formula, functional, remark, result
C49-TiSi2 on AlSb(110), r2SCAN with HSE06 band edges, this method failed a lab check: a barrier's change between two contacts on one III–V crystal; this method failed a lab check: a barrier's change between two nitrides or other such compounds on Si or Ge, φBn 0.759 eV; φBp 0.812 eV
Mo(110) bonded to ZnO(11−20), r2SCAN+rVV10 with HSE06 band edges, -, φBn -0.45 eV
InGaAs2(110) contacted by Zr3Si2, r2SCAN with HSE06 band edges, this method failed its lab check, φBn -0.06 eV; φBp 0.58 eV
NbRu(110)/SrMg2As2(10-11) interface, r2SCAN+rVV10 with HSE06 band edges, this method failed a lab check: a barrier's change between two metals on one substrate, φBn 0.433 eV; φBp 1.43 eV
CdZnTe2(110) contacted by Cr, r2SCAN with HSE06 band edges, this method failed a lab check: a barrier's change between two contacts on one III–V crystal; this method failed a lab check: a barrier's change between two nitrides or other such compounds on Si or Ge, φBn 0.406 eV; φBp 1.07 eV
BaAg5(0001)/Ga2AsP(100) [zincblende (110)] interface, r2SCAN+rVV10 with HSE06 band edges, this method failed a lab check: a barrier's change between two metals on one substrate, φBn 1.04 eV; φBp 0.72 eV
NiAl(110) bonded to CaO(110), r2SCAN+rVV10 with HSE06 band edges, -, φBn 1.82 eV
Pm-3m SmRh(110) on F-43m BAs(110), r2SCAN+rVV10 with HSE06 band edges, this method failed a lab check: a barrier's change between two metals on one substrate; 4f levels left out, φBn 0.93 eV; φBp 0.82 eV
InAs(110) contacted by Sn, r2SCAN with HSE06 band edges, this method failed a lab check: a barrier's change between two contacts on one III–V crystal; this method failed a lab check: a barrier's change between two nitrides or other such compounds on Si or Ge, φBn -0.393 eV; φBp 0.643 eV
Rh(001) bonded to SrMoO4(001), r2SCAN+rVV10 with HSE06 band edges, -, φBn 1.35 eV
PrMg2(100)/Zn2SnO4(001) [spinel (100)] interface, r2SCAN+rVV10 with HSE06 band edges, this method failed a lab check: a barrier's change between two metals on one substrate; 4f levels left out, φBn -0.70 eV; φBp 3.51 eV
"Lu3Si5 on Si(001), with segregated S", r2SCAN with HSE06 band edges, this method failed its lab check, φBn 0.01 eV; φBp 1.11 eV
PtCoO2(11-20)/TeO2(101) interface, r2SCAN+rVV10 with HSE06 band edges, this method failed a lab check: a barrier's change between two metals on one substrate, φBn 1.98 eV; φBp 2.15 eV
Pd(111) bonded to YOF(0001), r2SCAN+rVV10 with HSE06 band edges, -, φBn 3.79 eV
V2Ga5 on 6H-SiC(000-1), r2SCAN with HSE06 band edges, this method failed its lab check, φBn 1.66 eV; φBp 1.25 eV
R-3m MoB2(01-12) on P42/mnm SnO2(110), r2SCAN+rVV10 with HSE06 band edges, this method failed a lab check: a barrier's change between two metals on one substrate, φBn -0.447 eV; φBp 3.30 eV